Simulation summary

Formula & Space group & Functional & Remark & Result \\
\hline
AgHg4F10 & C2/m & r2SCAN shifted to the HSE06 gap & - & calculated offset of the absorption onset above the band gap 0.36 eV; threshold energy for direct absorption of 10 per micrometer 4.06 eV; direct absorption coefficient at 589 nm 0.00 per μm; η$_{max}$ of an ideal 0.5 μm thick solar cell (direct transitions only) 5.3 % \\
HfThN$_2$Te & P2$_1$/m & r2SCAN shifted to the HSE06 gap & - & calculated offset of the absorption onset above the band gap 0.74 eV; threshold energy for direct absorption of 10 per micrometer 3.11 eV; direct absorption coefficient at 589 nm 0.00 per μm; η$_{max}$ of an ideal 0.5 μm thick solar cell (direct transitions only) 7.4 % \\
Ba$_2$GeSe$_2$S$_2$ & P2$_1$/m & r2SCAN+rVV10 shifted to the HSE06 gap & - & calculated offset of the absorption onset above the band gap 0.09 eV; direct absorption coefficient at 589 nm 0.00 per μm; η$_{max}$ of an ideal 0.5 μm thick solar cell (direct transitions only) 7.8 % \\
VTiLa$_2$O$_6$ & P2$_1$/c & r2SCAN+U shifted to the HSE06 gap & - & calculated offset of the absorption onset above the band gap 0.17 eV; threshold energy for direct absorption of 10 per micrometer 2.02 eV; direct absorption coefficient at 589 nm 22 per μm; η$_{max}$ of an ideal 0.5 μm thick solar cell (direct transitions only) 20.1 % \\
3R-MoSe$_2$ & R3m & r2SCAN+rVV10 shifted to the HSE06 gap & - & calculated offset of the absorption onset above the band gap 0.48 eV; threshold energy for direct absorption of 10 per micrometer 1.91 eV; direct absorption coefficient at 589 nm 14 per μm; η$_{max}$ of an ideal 0.5 μm thick solar cell (direct transitions only) 17.3 % \\
RuRb$_2$Br$_4$F$_2$ & C2/m & r2SCAN+rVV10 shifted to the HSE06 gap & - & calculated offset of the absorption onset above the band gap 0.93 eV; threshold energy for direct absorption of 10 per micrometer 3.34 eV; direct absorption coefficient at 589 nm 0.00 per μm; η$_{max}$ of an ideal 0.5 μm thick solar cell (direct transitions only) 5.6 % \\
Ag3SbF12 & P-1 & r2SCAN shifted to the HSE06 gap & - & calculated offset of the absorption onset above the band gap 0.22 eV; threshold energy for direct absorption of 10 per micrometer 1.81 eV; η$_{max}$ of an ideal 0.5 μm thick solar cell (direct transitions only) 23.0 % \\
HgP2 & R3m & r2SCAN+rVV10 shifted to the HSE06 gap & - & calculated offset of the absorption onset above the band gap 0.30 eV; threshold energy for direct absorption of 10 per micrometer 1.21 eV; direct absorption coefficient at 589 nm 42 per μm; η$_{max}$ of an ideal 0.5 μm thick solar cell (direct transitions only) 19.2 % \\
Mn$_2$Pr$_2$O$_3$Se$_2$ & I4/mmm & r2SCAN shifted to the HSE06 gap & 4f levels left out & calculated offset of the absorption onset above the band gap 0.63 eV; threshold energy for direct absorption of 10 per micrometer 3.13 eV; direct absorption coefficient at 589 nm 0.00 per μm; η$_{max}$ of an ideal 0.5 μm thick solar cell (direct transitions only) 2.5 % \\
InAsSe$_3$S & P1 & r2SCAN+rVV10 shifted to the HSE06 gap & - & calculated offset of the absorption onset above the band gap 0.53 eV; threshold energy for direct absorption of 10 per micrometer 2.59 eV; direct absorption coefficient at 589 nm 0.00 per μm; η$_{max}$ of an ideal 0.5 μm thick solar cell (direct transitions only) 10.0 % \\
Zr$_2$CrBa$_3$O$_9$ & C2/m & r2SCAN+U shifted to the HSE06 gap & - & calculated offset of the absorption onset above the band gap 0.64 eV; threshold energy for direct absorption of 10 per micrometer 3.61 eV; direct absorption coefficient at 589 nm 0.00 per μm; η$_{max}$ of an ideal 0.5 μm thick solar cell (direct transitions only) 6.0 % \\
RhKTe$_2$ & P$\bar{3}$m1 & r2SCAN shifted to the HSE06 gap with spin–orbit coupling & - & calculated offset of the absorption onset above the band gap 0.74 eV; threshold energy for direct absorption of 10 per micrometer 1.65 eV; direct absorption coefficient at 589 nm 53 per μm; η$_{max}$ of an ideal 0.5 μm thick solar cell (direct transitions only) 10.9 % \\
PbKCsCl$_4$ & I4mm & r2SCAN shifted to the HSE06 gap with spin–orbit coupling & - & calculated offset of the absorption onset above the band gap 0.01 eV; threshold energy for direct absorption of 10 per micrometer 3.89 eV; direct absorption coefficient at 589 nm 0.00 per μm; η$_{max}$ of an ideal 0.5 μm thick solar cell (direct transitions only) 11.4 % \\
Cs2MgCd2Se4 & C2/m & r2SCAN+rVV10 shifted to the HSE06 gap & - & calculated offset of the absorption onset above the band gap 0.10 eV; threshold energy for direct absorption of 10 per micrometer 3.72 eV; direct absorption coefficient at 589 nm 0.00 per μm; η$_{max}$ of an ideal 0.5 μm thick solar cell (direct transitions only) 8.6 % \\
CuCs$_2$Br$_4$ & Pnma & r2SCAN+rVV10 shifted to the HSE06 gap & - & calculated offset of the absorption onset above the band gap 0.05 eV; threshold energy for direct absorption of 10 per micrometer 2.03 eV; direct absorption coefficient at 589 nm 10 per μm; η$_{max}$ of an ideal 0.5 μm thick solar cell (direct transitions only) 22.4 % \\
In$_4$ZnCdO$_8$ & R3m & r2SCAN shifted to the HSE06 gap & - & calculated offset of the absorption onset above the band gap 0.39 eV; threshold energy for direct absorption of 10 per micrometer 3.65 eV; direct absorption coefficient at 589 nm 0.11 per μm; η$_{max}$ of an ideal 0.5 μm thick solar cell (direct transitions only) 12.2 % \\
HgBa$_2$SbP & P2$_1$/m & r2SCAN+rVV10 shifted to the HSE06 gap & - & calculated offset of the absorption onset above the band gap 0.36 eV; threshold energy for direct absorption of 10 per micrometer 1.66 eV; direct absorption coefficient at 589 nm 31 per μm; η$_{max}$ of an ideal 0.5 μm thick solar cell (direct transitions only) 18.3 % \\
Ba4P2Se & I41/amd & r2SCAN+rVV10 shifted to the HSE06 gap & - & calculated offset of the absorption onset above the band gap 0.44 eV; threshold energy for direct absorption of 10 per micrometer 2.23 eV; direct absorption coefficient at 589 nm 8.1 per μm; η$_{max}$ of an ideal 0.5 μm thick solar cell (direct transitions only) 19.0 % \\
NpY$_2$Rb$_3$Te$_6$ & C2/m & r2SCAN+rVV10 shifted to the HSE06 gap & - & calculated offset of the absorption onset above the band gap 0.63 eV; threshold energy for direct absorption of 10 per micrometer 3.04 eV; direct absorption coefficient at 589 nm 0.00 per μm; η$_{max}$ of an ideal 0.5 μm thick solar cell (direct transitions only) 11.3 % \\
Pu$_2$CaSe$_4$ & I$\bar{4}$2d & r2SCAN shifted to the HSE06 gap & - & calculated offset of the absorption onset above the band gap 0.13 eV; threshold energy for direct absorption of 10 per micrometer 2.31 eV; direct absorption coefficient at 589 nm 0.00 per μm; η$_{max}$ of an ideal 0.5 μm thick solar cell (direct transitions only) 16.3 % \\
NbTlLiCl$_6$ & P$\bar{3}$1c & r2SCAN+rVV10 shifted to the HSE06 gap & - & calculated offset of the absorption onset above the band gap 0.09 eV; threshold energy for direct absorption of 10 per micrometer 1.70 eV; direct absorption coefficient at 589 nm 0.00 per μm; η$_{max}$ of an ideal 0.5 μm thick solar cell (direct transitions only) 13.6 % \\
RuLiRbF$_6$ & P312 & r2SCAN shifted to the HSE06 gap & - & calculated offset of the absorption onset above the band gap 0.01 eV; threshold energy for direct absorption of 10 per micrometer 6.54 eV; direct absorption coefficient at 589 nm 0.00 per μm; η$_{max}$ of an ideal 0.5 μm thick solar cell (direct transitions only) 2.2 % \\
InFe$_2$Br$_8$ & Cm & r2SCAN+U+rVV10 shifted to the HSE06 gap & - & calculated offset of the absorption onset above the band gap 0.23 eV; direct absorption coefficient at 589 nm 5.5 per μm; η$_{max}$ of an ideal 0.5 μm thick solar cell (direct transitions only) 24.0 % \\
CrMg$_2$BaN$_4$ & Pmn2$_1$ & r2SCAN shifted to the HSE06 gap & - & calculated offset of the absorption onset above the band gap 0.16 eV; threshold energy for direct absorption of 10 per micrometer 2.96 eV; direct absorption coefficient at 589 nm 0.00 per μm; η$_{max}$ of an ideal 0.5 μm thick solar cell (direct transitions only) 7.3 % \\